Calculated properties

With HSE06+BSE, we obtain for tetragonal N2 Na1 P1 (I-42d) (on the lattice of CuPN2) an exciton binding energy (lowest direct state) of 0.521 eV, an optical gap (lowest bright exciton) of 5.429 eV and a real part of the complex refractive index at 589 nm with excitonic effects of 1.982.
With HSE06+BSE, we obtain for tetragonal zinc oxide (110) (I4cm) (4.5 Å film) an exciton binding energy (lowest direct state) of 1.379 eV and an optical gap (lowest bright exciton) of 1.561 eV.
Calculations on monoclinic Hf1 O6 Y2 Zn1 (C2/m) with HSE06+BSE yield an exciton binding energy (lowest direct state) of 0.506 eV, an optical gap (lowest bright exciton) of 5.199 eV and a real part of the complex refractive index at 589 nm with excitonic effects of 2.062.
With HSE06+BSE, we obtain for orthorhombic KCO2H (Cmcm) (+2% biaxial strain in the (100) plane) an exciton binding energy (lowest direct state) of 3.732 eV and an optical gap (lowest bright exciton) of 5.187 eV.
Calculations on Cs4HCl2Br (P2/m) with HSE06+BSE yield an exciton binding energy (lowest direct state) of 1.350 eV, an optical gap (lowest bright exciton) of 3.087 eV and a real part of the complex refractive index at 589 nm with excitonic effects of 1.849.
Calculations on cubic barium aluminum niobate (Fm-3m) with G0W0+BSE yield an exciton binding energy (lowest direct state) of 0.990 eV and a real part of the complex refractive index at 589 nm with excitonic effects of 2.119.
With HSE06+BSE, we obtain for monoclinic Ge3 O8 Ti1 (C2/m) (on the lattice of SnGe3O8) an exciton binding energy (lowest direct state) of 0.675 eV and a real part of the complex refractive index at 589 nm with excitonic effects of 2.200.
Calculations on tetragonal At1 H2 Na3 (I4/mmm) (+2% biaxial strain in the (001) plane, other dimensions held) with HSE06+BSE yield an exciton binding energy (lowest direct state) of 0.640 eV, an optical gap (lowest bright exciton) of 3.740 eV and a real part of the complex refractive index at 589 nm with excitonic effects of 2.253.
With HSE06+BSE, we obtain for cubic silane (I-43m) (-1.6% biaxial strain in the (111) plane) an exciton binding energy (lowest direct state) of 1.882 eV, an optical gap (lowest bright exciton) of 6.391 eV and a real part of the complex refractive index at 589 nm with excitonic effects of 1.737.
Calculations on rhombohedral Au1 S2 Y1 (R-3m) with G0W0+BSE yield an exciton binding energy (lowest direct state) of 0.339 eV, an optical gap (lowest bright exciton) of 3.747 eV and a real part of the complex refractive index at 589 nm with excitonic effects of 2.507.
Calculations on hexagonal B2 Ba3 O12 Ti3 (P-62m) with HSE06+BSE yield an exciton binding energy (lowest direct state) of 0.706 eV, an optical gap (lowest bright exciton) of 3.575 eV and a real part of the complex refractive index at 589 nm with excitonic effects of 2.235.
Calculations on monoclinic K2 O5 S2 (P21/m) (-2.25% biaxial strain in the (001) plane) with HSE06+BSE yield an exciton binding energy (lowest direct state) of 2.110 eV, an optical gap (lowest bright exciton) of 2.889 eV and a real part of the complex refractive index at 589 nm with excitonic effects of 1.723.